Cs6U5O12(AsO4)4 [P-1, No. 2] / r2SCAN shifted to the HSE06 gap / energy at which direct absorption first reaches 1 per micrometre 4.23 eV / calculated E_onset − Eg 0.05 eV / energy at which direct absorption first reaches 10 per micrometre 4.68 eV / linear absorption coefficient (direct transitions, 589 nm) 0.00 per μm / photovoltaic efficiency limit of a 0.5 μm film from direct optical transitions 0.0 %
Ga2In4N3As3 [Pmm2, No. 25] / revTPSS (remark: doubtful: it includes the strain energy of another functional's geometry) / ΔHf 0.06 eV atom⁻¹
calcium dioxide [Immm, No. 71] / DFT (PBEsol) / lowest zone-center optical phonon frequency (negative if imaginary) 222.7 1/cm / average lattice thermal conductivity at 300 K 10.59 W/m-K / Tr(κL)/3 at 300 K with zero isotopic mass variance 10.67 W/m-K
a-W68Si32 (at.%) / DFT (r2SCAN) (remark: a learned potential made the glass; this method failed its lab check) / total thermal conductivity k (100 K) 1.87 W/m-K / total thermal conductivity k (150 K) 2.64 W/m-K / total thermal conductivity k (200 K) 3.38 W/m-K / total thermal conductivity k (250 K) 4.11 W/m-K / total thermal conductivity k (400 K) 6.23 W/m-K / total thermal conductivity k (500 K) 7.65 W/m-K